First-principles data

(001)-oriented ZrTeSeS surface in P2_1/m, Te termination above Se by r2SCAN+rVV10 → cleavage energy per unit area 22.6 meV/Å², direction-averaged surface stress (tensile positive) 0.1 N/m
rhombohedral Sb2Te3(0001) on top of cubic Mg2Ge(111) by r2SCAN+rVV10 → work of interfacial separation 0.686 J m-2, closest atomic contact across the interface 2.87 Å, interface dipole potential 1.36 eV
ZnAl2GeN4 in I-42m, Mg dopant on an Al site (MgAl) by DFT-HSE06 (remark: further charges may be stable) → (0/-1) defect level above the top of the valence band 0.54 eV, (0/-1) defect level below the bottom of the conduction band 3.69 eV
BaSrAg10 in Pmmm by DFT-r2SCAN → luminous transmittance T_lum for a 10 nm thin film 49 %, hyperbolic bandwidth 0.00 eV, absorptive part ε2 of the interband dielectric function averaged from 800 to 2500 nm 23
Cu2HgSiSSe3 in Cm by DFT-HSE06 → E_form -0.44 eV per atom
tetragonal AlGaAs2(001) [zincblende (100)] on top of orthorhombic SrBi2Ta2O9(100) by r2SCAN+rVV10 → closest atomic contact across the interface 1.88 Å
V2Ni6Pt in C2/m by DFT-r2SCAN → interband contribution to ε2 at 0.5 eV 70, interband contribution to ε2 at 0.75 eV 58, interband contribution to ε2 at 1 eV 51, interband contribution to ε2 at 1.25 eV 52, interband contribution to ε2 at 1.5 eV 57, interband contribution to ε2 at 2 eV 51
BaGaSnH in P3m1, electrons by r2SCAN+SOC (remark: The undoped crystal's own electrons and holes change the coefficient by 10 μV/K or more up to 10¹⁸ per cm³ at 900 K, and the second set's often at heavier doping and lower temperature too. Those values hang on the gap, and on giving electrons and holes the same relaxation time. r2SCAN usually makes a gap too narrow. HSE06 gives these bands a gap of 0.69 eV) → thermoelectric power at 900 K and a carrier density of 1e+18 cm⁻³ -292 μV/K, thermoelectric power at 900 K and a carrier density of 1e+19 cm⁻³ -362 μV/K, thermoelectric power at 900 K and a carrier density of 1e+20 cm⁻³ -228 μV/K, thermoelectric power at 900 K and a carrier density of 1e+21 cm⁻³ -97 μV/K
(001)-oriented Sc2V2O7 surface in P-1, ScO termination above O, from the bulk band edges by r2SCAN+U → CBM depth below vacuum 4.02 eV
Li3AuS2 in Ibam by DFT-r2SCAN → B0 42 GPa
Li2BeZnSb2 in P-4m2 by DFT-r2SCAN → ρ 4.643 g/cc, mean nearest-neighbor separation 2.666 Å, lattice parameter a 4.379 Å, length of lattice vector c 6.188 Å, average Be-site bond length (4 nearest neighbors) 2.634 Å
ErTiSi in P4/nmm by r2SCAN+DMFT at 600 K with a fixed double counting, paramagnetic (remark: 4f levels left out; 4f moments left out) → DMFT gap in the paramagnetic phase 0.0 eV, effective mass enhancement from dynamical mean-field theory 1.20, Sommerfeld coefficient γ per formula unit from DMFT 8.3 mJ/(mol K²), largest single-axis instantaneous local moment from dynamical mean-field theory 1.62 μ_B, largest screened local moment along one axis from paramagnetic DMFT 0.27 μ_B